* Heusler ErAg2In: r2SCAN Drude plasma frequency 5.18 eV, root mean square (RMS) electron velocity on the Fermi surface 7.86 ×10⁵ m/s, ρ_0 × λ 15.6 ×10⁻¹⁶ Ω m²